[MACE-MPA-0 (machine-learned potential)] VWC [Pmn2_1, no. 31]: unit-cell volume = 70.59 Å³, number of formula units Z = 2